Formula; Space group; System; Theory; Remark; Result
monoclinic Na2MgSi5O12; P2/c; -; r2SCAN shifted to the HSE06 gap; -; "refractive index at long wavelengths 1.62; electronic permittivity 2.63; refractive index at 589 nm 1.63; birefringence at long wavelengths 0.010; birefringence at 589 nm 0.010; Abbe number 85"
cubic Gd3InN; Pm-3m; -; Meep, on r2SCAN; -; "contrast of the mask's dense lines 94.4 %; mask's difference in best focus between two pitches 8.8 nm"
tetragonal FrK2TaPo4; I-42m; -; r2SCAN+rVV10; -; energy of formation -0.67 eV/atom
tetragonal CuAlSnSe4; I-4; (001) plane strained biaxially by +2%; HSE06; -; "calculated smallest direct gap 1.843 eV; energy relative to the unstrained cell 2.598 meV/atom; mean in-plane stress, positive in tension 0.804 GPa"
Mg2Be3S4Se; Imm2; -; PET-MAD-S 1.6 (machine-learned potential); -; lowest optical phonon at the zone centre (negative if imaginary) 68.53 cm⁻¹
Ba2ZrGeO6; Fm-3m; -; PBEsol; -; "lowest optical phonon at the zone centre (negative if imaginary) 126.3 cm⁻¹; mean lattice thermal conductivity at 300 K 9.286 W/(m K); mean lattice thermal conductivity at 300 K with a single isotope of each element 9.413 W/(m K)"
orthorhombic La4PSbAs2; Cmmm; (001) plane strained biaxially by -2.25%; PBEsol; -; volume 28.4 Å³/atom
CuAg6; I4/mmm; -; r²SCAN; -; energy of formation 0.04 eV/atom
monoclinic Sr2Cu2S3; C2/m; -; r²SCAN; -; "rms displacement at 298 K (S, a) 0.102 Å; rms displacement at 298 K (S, b) 0.093 Å; rms displacement at 298 K (S, c) 0.104 Å"
monoclinic BaLaCdTaO6; Cm; -; r²SCAN; -; volume 14.4 Å³/atom
orthorhombic potassium copper phosphate; Cmce; -; r2SCAN and HSE06; -; "strongest infrared line 984 cm-1; strongest infrared line's intensity 840 km/mol; total infrared intensity 3476 km/mol; highest polar longitudinal frequency 1206 cm-1"
CsTlZnI4; P21/m; -; r2SCAN+rVV10; -; "electrons per atom (filled shells, Cs 5p) 6.0; band centre from the valence band top (filled shells, Cs 5p) -7.53 eV; electrons per atom (filled shells, Tl 6s) 2.0; band centre from the valence band top (filled shells, Tl 6s) -3.84 eV; electrons per atom (filled shells, Tl 6p) 0.9; electrons per atom (filled shells, Zn 3d) 10"
monoclinic Na2Sc2TiSe6; C2/m; -; r2SCAN shifted to the HSE06 gap; -; "calculated onset above band gap 0.38 eV; onset of direct absorption at 10 per μm 1.80 eV; direct absorption at 589 nm 14 per μm; efficiency of an ideal solar cell 0.5 μm thick by direct absorption 21.2 %"
triclinic HfZrO4(101) [baddeleyite (-101)] deposited on ZnTe(110); -; -; r2SCAN+rVV10; -; "work of separation 0.71 J/m²; shortest distance across 1.86 Å; interface dipole -0.65 eV"
orthorhombic CaLaPdZn(011); Amm2; terminated by a half-occupied layer of Ca, with Pd beneath; r²SCAN; -; work function 3.06 eV
I41/amd MoB(001) on P212121 BaSiO3(001); -; -; r2SCAN+rVV10; this method failed a lab check: work of separation; work of separation 0.749 J/m²
orthorhombic Nb2PdPt; Cmmm; -; r²SCAN; -; "field gradient's asymmetry (Nb) 0.97; quadrupole coupling size (Nb) 18.4 MHz; highest NQR line (Nb) 2.83 MHz; field gradient Vzz (Pd) -2.49 ×10²¹ V/m²"
Sr2ScF7; P21/c; -; r²SCAN; -; static permittivity 8.6
P21/m Nb2Se3(10-1) on Pnma Pd3B(110); -; -; r2SCAN+rVV10; -; "work of separation 1.26 J/m²; shortest distance across 2.48 Å; contact potential -0.100 eV"
orthorhombic Sc2Ga2InN5; Immm; -; PBEsol; -; elastic Debye temperature 660.5 K
monoclinic Ag2InAlS2Se2; C2; -; PBEsol; without LO-TO splitting; top optical phonon 415 cm-1
MnFeGaO4; Imma; at 600 K; r2SCAN+U; -; "cubic forces at classical thermal displacements percent of harmonic 23; four phonon percent of heat carrying phonons scattering 8; tunnelling percent of conductivity 9"
Na14Cd2O9; P-3; Co on Cd's site; r2SCAN with HSE06 band edges; -; "transition level above valence band (+2/+1) 0.67 eV; transition level below conduction band (+2/+1) 2.21 eV; transition level above valence band (+1/0) 2.06 eV; transition level below conduction band (+1/0) 0.83 eV"
tetragonal Sr2SnBiN; P4/mmm; -; r2SCAN+rVV10; -; "shear modulus 33.5 GPa; Young's modulus 83.5 GPa; Poisson ratio 0.25; density 6.63 g/cm³; hydrostatic bulk modulus 55.0 GPa; universal anisotropy index 0.13"